Simulation summary

Task: estimate the r²SCAN result for perovskite ScEuO3.
Answer: maximum local magnetic moment 5.95 μ_B, saturation magnetisation μ_0M_s 1.11 T and min(E_non-FM) − EFM 3 meV per magnetic atom

Task: estimate the r²SCAN result for In3Ru (P4_2/mnm).
Answer: net spin moment 0.00 μ_B/atom